Computed values

With DFT-PBEsol, we obtain for Ti₃VO₈ (C222) a unit cell volume (Z = 2) of 267.9 Å³.